{"formula": "trigonal InGaAs₂", "sg": "P3m1", "xc": "BLYP+D3", "unit-cell volume [Å³]": 108.4, "number of atoms in the cell": 4}
{"formula": "cubic Laves phase ZrV₂", "xc": "AM05", "unit cell volume [Å³]": 384.9, "number of atoms in the cell": 24}
{"formula": "Na4SnS4", "sg": "P-421c", "xc": "r2SCANh", "unit cell volume [Å³]": 425.0, "number of atoms in the cell": 18}
{"formula": "monoclinic CoNiGeSi", "sg": "P2₁", "xc": "SevenNet-l3i5 (machine-learned potential)", "unit cell volume (8 atoms) [Å³]": 95.84, "volume per atom [Å³]": 11.98}
{"formula": "orthorhombic HfNiSi", "sg": "Pnma", "xc": "r²SCAN", "cell volume (Z = 4) [Å³]": 172.7}
{"formula": "cubic Laves phase ScNi₂", "xc": "GGA-PBEsol", "unit cell volume (24 atoms) [Å³]": 316.0, "volume per atom [Å³]": 13.17}
{"formula": "tetragonal ThCu₂Si₂", "sg": "I4/mmm", "xc": "r2SCAN+rVV10", "unit cell volume (Z = 2) [Å³]": 163.8}
{"formula": "monoclinic Ba₂Bi₂O₂S₃", "sg": "C2/m", "xc": "GGA-PBEsol", "unit-cell volume [Å³]": 431.7, "number of formula units Z": 2}
{"formula": "SrZrO3", "sg": "Pnma", "xc": "r2SCAN+rVV10", "volume of the unit cell [Å³]": 275.6, "number of formula units Z": 4, "volume per atom [Å³]": 13.78}
{"formula": "rhombohedral ZnAlPSe", "sg": "R3m", "xc": "r2SCAN+SOC", "volume of the unit cell (hexagonal axes, 12 atoms) [Å³]": 257.8, "volume per atom [Å³]": 21.48}
{"formula": "tetragonal Mg₂SnSiAs₄", "sg": "I4̄", "xc": "PET-OMAD-S (machine-learned potential)", "unit cell volume (16 atoms) [Å³]": 406.8, "volume per atom [Å³]": 25.42}
{"formula": "orthorhombic SmBiW₂O₉", "sg": "Pnma", "xc": "B3LYP", "unit cell volume (Z = 4) [Å³]": 763.4}
{"formula": "tetragonal BaSe₂S", "sg": "P4̄2₁m", "xc": "r2SCAN+rVV10", "unit-cell volume (Z = 2) [Å³]": 219.2}
{"formula": "cubic WNb", "sg": "Pm3̄m", "xc": "r²SCAN", "volume of the unit cell [Å³]": 33.66, "number of atoms in the cell": 2, "volume per atom [Å³]": 16.83}
{"formula": "Ba2CuO2Cl", "sg": "R-3m", "xc": "PET-OMAD-S (machine-learned potential)", "unit cell volume (hexagonal axes, 18 atoms) [Å³]": 440.8}
{"formula": "MnV2O4", "sg": "Fd-3m", "xc": "r2SCAN+D3", "remark": "D3 may have made this false", "volume of the unit cell (Z = 8) [Å³]": 600.9}
{"formula": "Pt", "sg": "Fm-3m", "xc": "MACE-MPA-0 (machine-learned potential)", "volume of the conventional unit cell [Å³]": 62.88, "number of atoms in the cell": 4, "volume per atom [Å³]": 15.72}
{"formula": "triclinic LaYCrO₆", "sg": "P1̄", "xc": "r²SCAN", "cell volume V (36 atoms) [Å³]": 475.6, "volume per atom [Å³]": 13.21}
{"formula": "orthorhombic CaMg₁₄Cu", "sg": "Amm2", "xc": "r²SCAN", "volume of the unit cell [Å³]": 725.1, "number of atoms in the cell": 32, "volume per atom [Å³]": 22.66}
{"formula": "Ge-III", "xc": "r²SCAN", "volume of the unit cell [Å³]": 251.2, "number of atoms in the cell": 12, "volume per atom [Å³]": 20.94}
{"formula": "monoclinic HfO₂", "sg": "P2₁/c", "xc": "PET-OMAD-S+D3(BJ) (machine-learned potential)", "volume of the conventional unit cell [Å³]": 133.0, "number of formula units Z": 4}
{"formula": "TiVMo2O6", "sg": "R3", "xc": "r²SCAN", "unit cell volume (hexagonal axes, Z = 3) [Å³]": 314.8}
{"formula": "monoclinic Li₃CePu₂Se₆", "sg": "C2/m", "xc": "r²SCAN", "volume of the conventional unit cell (Z = 2) [Å³]": 595.7}
{"formula": "monoclinic Zr₃Ti₂VCu₂", "sg": "C2", "xc": "GGA-PBEsol", "unit cell volume [Å³]": 267.2, "number of formula units Z": 2, "volume per atom [Å³]": 16.70}